Simulation summary

* NiPdTi4 in P4/mmm: r2SCAN perceptual lightness L* 82, colour parameter a* -2, CIELAB b* (+ yellow, − blue) 5, CIE 1976 a,b chroma 5
* IrSb2 in P2_1/c, holes in the valence band: HSE06 + spin-orbit coupling thermoelectric power (TEP) at 900 K with doping of 1e+18 per cubic centimetre 291 uV/K, thermoelectric power (TEP) at 900 K with doping of 1e+19 per cubic centimetre 438 uV/K, thermoelectric power (TEP) at 900 K with doping of 1e+20 per cubic centimetre 266 uV/K, thermoelectric power (TEP) at 900 K with doping of 1e+21 per cubic centimetre 113 uV/K
* Al3RuZr2 in R-3m: r2SCAN unscreened plasma energy of the conduction electrons 3.60 eV, lowest of the three principal unscreened plasma energies 3.25 eV, position of the lowest plasmon resonance 17.52 eV, Q_LSP (−ε′/ε″) at 633 nm 0.24, solar absorptance at zero transmittance 40 %, daylight transmittance of a 10 nm film 27 %
* CrMnPt6 in P4/mmm: TPSS DOS near EF (about ±0.2 eV) 1.024 states/eV per atom, spin polarisation in the vicinity of the Fermi level 42.24 %, maximum spin magnetic moment on a single atom 3.808 Bohr magnetons
* Ni2RhSr in Pmmn: r2SCAN 3d orbital population per Ni atom (occupied states) 8.9, centroid of the occupied Ni 3d PDOS (EF = 0) -1.93 eV, 4d orbital population per Rh atom (occupied states) 8.5, centroid of the occupied Rh 4d PDOS (EF = 0) -2.77 eV
* CS3Te4Y8 in R-3m: HSE06 theoretical band gap with SOC 0.00 eV
* Sr3BiBr3 in Pm-3m: HSE06 (remark: doubtful: it includes the strain energy of another functional's geometry) formation energy -1.91 eV per atom
* SSb2Te2 in R-3m: r²SCAN+D4 G-modulus 18 GPa, tensile modulus 45 GPa